Computed values

Cs3 I8 Tl3 V1 (R-3m) by r2SCAN+U+rVV10 → cell volume per atom 49.5 Å³/atom